First-principles data

## YAgSeS [P2₁]
r2SCAN+SOC results
intrinsic charge-carrier density (ni, 900 K): 7e+15 per cm³